r2SCAN+U predicts that trigonal NiGaTeO6 in #163 has a mh* (ab plane) of 3.9 mₑ and a hole eff. mass (c direction) of 1.0 mₑ.

DFT (r2SCAN) gives monoclinic Mg2Zn2Al3 in #12 an intraband plasma frequency of 7.53 eV, a Fermi velocity vF (rms) of 10.8 ×10⁵ m/s, a product of resistivity and mean free path of 10.0 ×10⁻¹⁶ Ω m², an ωp,min of 5.95 eV, a largest principal plasma frequency of 8.31 eV and a product of resistivity and electron mean free path along the most favourable axis of 8.47 ×10⁻¹⁶ Ω m².